{"compound": "monoclinic Cu8 Gd1 Li1 Mg2 Se12 Si4 Te4", "space_group": "#6", "method": "HSEsol", "cell volume V [Å³]": 727.7, "number of atoms in the cell": 32, "volume per atom [Å³]": 22.74}